{"compound": "C2H6Br5SeTa", "space_group": "Cmc2_1", "method": "r²SCAN+D3(BJ)", "unit cell volume [Å³]": 1189, "number of formula units Z": 4}